{"formula": "monoclinic Cu4 Pb1 Sn1 Te6", "sg": "#8", "xc": "HSEsol+SOC", "volume of the unit cell [Å³]": 679.7, "number of formula units Z": 2, "volume per atom [Å³]": 28.32}
{"formula": "orthorhombic B1 Ga1 P2", "sg": "#24", "xc": "DFT (PBE)", "unit cell volume [Å³]": 503.5, "number of formula units Z": 8}
{"formula": "orthorhombic Bi2 Sc3 V3", "sg": "#38", "xc": "optB88-vdW", "remark": "doubtful", "cell volume V [Å³]": 323.8, "number of atoms in the cell": 16}
{"formula": "Cs3Np2OCl10", "sg": "C2/m", "xc": "r2SCAN+U", "unit cell volume [Å³]": 2230, "number of formula units Z": 4}
{"formula": "YCrRh4Ga2", "sg": "P4/mmm", "xc": "r2SCAN meta-GGA", "cell volume V (Z = 1) [Å³]": 120.2, "volume per atom [Å³]": 15.02}
{"formula": "B33 HfPt", "xc": "revPBE", "volume of the conventional unit cell [Å³]": 154.0, "number of formula units Z": 4, "volume per atom [Å³]": 19.25}
{"formula": "orthorhombic carbon diselenide", "sg": "#64", "xc": "HSE06+D3", "unit-cell volume (12 atoms) [Å³]": 332.4, "volume per atom [Å³]": 27.70}
{"formula": "rhombohedral Cl1 I1 Na2", "sg": "#166", "xc": "r2SCAN+rVV10", "unit cell volume (hexagonal axes) [Å³]": 323.9, "number of formula units Z": 3}